DFT results

formula & space group & case & functional & surface energy [J/m²] \\
\hline
C3H6MnN4O4 & Pca21 & (100) surface, ending in half a plane of H over O & r2SCAN+rVV10 & 0.6 \\